First-principles data

r²SCAN gives Sn7In2 (space group P-31m) a cell volume V (Z = 1) of 245.3 Å³ and a volume per atom of 27.26 Å³.
TPSS gives Al3Pt2Y (space group P6/mmm) a unit cell volume (Z = 1) of 104.9 Å³.
BLYP gives LaScS3 (space group Cmcm) a cell volume V of 470.1 Å³ and a number of formula units Z of 4.
optB88-vdW predicts that PCl5 (space group P2_1/c) has a volume of the conventional unit cell of 653.0 Å³ and a number of formula units Z of 4.